DFT results

According to r2SCAN+SOC, hole carriers in LiSr2SiO4F (P2_1/m) has a maximum power factor divided by relaxation time at 300 K of 12 ×10¹⁰ W/(m K² s), a maximum power factor divided by relaxation time at 600 K of 28 ×10¹⁰ W/(m K² s) and a maximum power factor divided by relaxation time at 900 K of 36 ×10¹⁰ W/(m K² s). At the r²SCAN level, La2CoAuN (P4/mmm) shows an incompressibility of 101 GPa.